Crystal, Symmetry, Case, Theory, Remark, Surface ionization energy [eV]
half-Heusler YNiBi(110) surface, F4̄3m, "YNiBi-terminated, with YNiBi beneath, from the bulk band edges", HSE06, -, 3.56
orthorhombic LaRhO₃(001) surface, -, "terminated by 2 O, with O beneath, from the bulk band edges", r2SCAN, -, 4.49
YAsP4, P21/m, "(010) surface, ending in YAs over P, from the bulk band edges", HSE06, -, 4.90
Rb₂PtO₂(011) surface, Immm, -, r2SCAN, -, 1.14
PdCrSbO₆(100) surface, P4₂nm, "terminated by 3 O, with PdCrSb beneath, from the bulk band edges", HSE06, -, 8.29
ErMn₂O₅(100) surface, Pbam, "O-terminated, with O and Er beneath, from the bulk band edges", r2SCAN+U, 4f levels left out, 5.91
Nb₉VO₂₅(100) surface, I4̄, "O-terminated, with Nb (out of NbO), O (out of NbO₂), a half-occupied layer of O, NbO (out of NbO₂), O (out of NbO) and O beneath, from the bulk band edges", r2SCAN, -, 6.44
FePtSbO₆(101̄2) surface, P3̄1c, "terminated by 2 O, with 2 O and PtSb beneath, from the bulk band edges", HSE06, -, 7.95
Ca₂ZnSi₂O₇(110) surface, P4̄2₁m, "Ca-terminated, with 2 O beneath, from the bulk band edges", HSE06, -, 7.10
InGeTe3, P-31m, (0001) surface, r2SCAN+rVV10, -, 5.49
Sm₃MnAlS₇(101̄0) surface, P6₃, -, r2SCAN, 4f levels left out, 4.89
Sr2SeS, P4/mmm, "(001) surface, ending in SrSe over SrS, from the bulk band edges", HSE06, -, 5.42
ScSeS(010) surface, P1̄, 9.6 Å slab, LDA, -, 5.68
SrZrSe₃(001) surface, Pnma, "Se-terminated, with Sr beneath, from the bulk band edges", HSE06, -, 5.02
C₃H₄KN₇O(001) surface, P2₁, "H-terminated, with HNO beneath, from the bulk band edges", r2SCAN+rVV10, -, 6.65
SnSb₂Te₄(101̄10) surface, R3̄m, "Te-terminated, with Sb beneath, from the bulk band edges", r2SCAN+rVV10, -, 4.41